Q: What does DFT (r2SCAN) give for BeGeP₂ (P4̄m2) (carriers: holes, per-atom: 0.1)?
A: The superconducting temperature with 0.1 holes per atom in r2SCAN is 1.7 K, the superconducting temperature by anisotropic theory with 0.1 holes per atom in r2SCAN is 1.7 K, the electron-phonon coupling λ with 0.1 holes per atom in r2SCAN is 0.42 and the logarithmic mean energy of the phonons that couple with 0.1 holes per atom in r2SCAN is 31.0 meV.

Q: What does r2SCAN+U+rVV10 give for FeTiO₃ (P1̄)?
A: The largest atomic moment is 3.41 μB, the magnetisation is 0.00 T and the lead of parallel spins over the best other order is -3 meV per magnetic atom.
Measurements on FeTiO3 (ilmenite, R-3) find an ordered moment of 4 μB (for Fe).